| formula | space group | method | average volume per atom [A^3/atom] |
|---|---|---|---|
| LaMnAsO6 | P312 | DFT (r2SCAN) | 12.2 |